When tetragonal LiLu₂AgTe₄ (space group #81) is calculated with r2SCAN+rVV10, the unit-cell volume is 226.0 Å³ and the number of atoms in the cell is 8. We ran r2SCAN+rVV10 on monoclinic YScH₂Br₄ (space group #6) and found that its volume of the conventional unit cell (Z = 1) is 165.4 Å³. We ran DFT-PBEsol on tetragonal AlPN₂ (space group #115) and found that its unit cell volume is 42.23 Å³, its number of atoms in the cell is 4 and its volume per atom is 10.56 Å³. When trigonal Lu₂N (space group #164) is calculated with MS-B86bl, the conventional cell volume (3 atoms) is 56.50 Å³. We ran r2SCAN+rVV10 on orthorhombic CeAm₃As₄ (space group #65) and found that its unit cell volume is 417.6 Å³ and its number of formula units Z is 2. We ran DFT-PBE on columbite-type SnO₂ (remark: doubtful) and found that its volume of the unit cell is 148.0 Å³ and its number of atoms in the cell is 12. When rhombohedral HgZnSeTe (space group #160) is calculated with PBEsol+D3(BJ), the cell volume (hexagonal axes) is 681.7 Å³ and the number of formula units Z is 6. We ran PET-OMat-S (machine-learned potential) on HfIn (space group Pnma) and found that its unit-cell volume (8 atoms) is 182.5 Å³ and its volume per atom is 22.81 Å³.